DFT results

| crystal | space group | theory | result |
|---|---|---|---|
| potassium cadmium zinc bromide KCdZnBr5 | C2/c | HSE06 | calculated least direct gap 3.90 eV; calculated band gap with spin-orbit coupling 3.81 eV |
| sodium calcium bismuth oxide NaCaBiO4 | Imma | HSE06 | calculated least direct gap 2.80 eV; calculated band gap with spin-orbit coupling 2.66 eV; density 5.13 g/cm³; energy above competing phases 50 meV/atom |
| barium americium tantalum oxide Ba2AmTaO6 | C2/m | HSE06 | calculated least direct gap 3.16 eV |
| lithium nickel niobium oxide Li4NiNbO6 | C2 | HSE06 | calculated least direct gap 2.47 eV |
| magnesium indium tin arsenide MgIn2SnAs4 | I-42m | HSE06 | calculated least direct gap 0.92 eV; calculated band gap with spin-orbit coupling 0.81 eV; calculated least direct gap with spin-orbit coupling 0.81 eV |
| potassium ditelluride | P-62m | HSE06 | calculated least direct gap 1.70 eV; calculated band gap with spin-orbit coupling 0.71 eV; calculated least direct gap with spin-orbit coupling 1.49 eV |
| rubidium lead tin oxide Rb2PbSnO4 | Pmn21 | HSE06 | calculated least direct gap 3.70 eV; calculated band gap with spin-orbit coupling 3.53 eV; calculated least direct gap with spin-orbit coupling 3.53 eV |
| vanadium molybdenum selenide V2MoSe6 | C2/m | HSE06 | calculated least direct gap 0.23 eV |